Simulation summary

MgAg6Zn (No. 123) was studied in DFT-r2SCAN, where its Ag 4d PDOS at EF (states/eV/Ag atom) equals 0.040 and its Zn 3d PDOS at EF (states/eV/Zn atom) equals 0.004.
Within DFT-r2SCAN, Y2ScPdO (No. 123) is found to have an Y 4d PDOS at EF (states/eV/Y atom) of 0.68, a Sc 3d PDOS at EF (states/eV/Sc atom) of 0.83, a Pd 4d PDOS at EF (states/eV/Pd atom) of 0.23 and an O 2p PDOS at EF (states/eV/O atom) of 0.018.
RhPtZn4 (No. 12) was studied in DFT-r2SCAN, where its Rh 4d PDOS at EF (states/eV/Rh atom) equals 0.40, its Pt 5d PDOS at EF (states/eV/Pt atom) equals 0.14 and its Zn 3d PDOS at EF (states/eV/Zn atom) equals 0.008.
TaV5Pt2 (P-4m2) was studied in DFT-r2SCAN, where its Ta 5d PDOS at EF (states/eV/Ta atom) equals 0.45, its V 3d PDOS at EF (states/eV/V atom) equals 1.06 and its Pt 5d PDOS at EF (states/eV/Pt atom) equals 0.35.
HfCu7Al5 (No. 44) was studied in DFT-r2SCAN, where its Hf 5d PDOS at EF (states/eV/Hf atom) equals 0.87, its Cu 3d PDOS at EF (states/eV/Cu atom) equals 0.092 and its Al 3p PDOS at EF (states/eV/Al atom) equals 0.23.
Pd13Ga2 (No. 2) was studied in DFT-r2SCAN, where its Pd 4d PDOS at EF (states/eV/Pd atom) equals 1.19, its Ga 4s PDOS at EF (states/eV/Ga atom) equals 0.082 and its Ga 4p PDOS at EF (states/eV/Ga atom) equals 0.17.
Ba2RhRuO6 (No. 12) was studied in DFT-r2SCAN, where its Ba 5d PDOS at EF (states/eV/Ba atom) equals 0.009, its Rh 4d PDOS at EF (states/eV/Rh atom) equals 0.36, its Ru 4d PDOS at EF (states/eV/Ru atom) equals 0.19 and its O 2p PDOS at EF (states/eV/O atom) equals 0.061.
Ba2InGa4Sn3 (P-4m2) was studied in DFT-r2SCAN, where its Ba 5d PDOS at EF (states/eV/Ba atom) equals 0.25, its In 5s PDOS at EF (states/eV/In atom) equals 0.11, its In 5p PDOS at EF (states/eV/In atom) equals 0.27, its Ga 4s PDOS at EF (states/eV/Ga atom) equals 0.076, its Ga 4p PDOS at EF (states/eV/Ga atom) equals 0.20 and its Sn 5s PDOS at EF (states/eV/Sn atom) equals 0.048.